crystal & space group & method & Ga 4s electron count per atom (filled states) & normalized first moment of the occupied Ga 4s projected density of states about E$_F$ [eV] & Ga 4p electron count per atom (filled states) & normalized first moment of the occupied Ga 4p projected density of states about E$_F$ [eV] \\
\hline
Y$_3$Mg$_3$PdCuGa & P$\bar{6}$, no. 174 & DFT-r2SCAN & 1.3 & -6.25 & 2.9 & -1.68 \\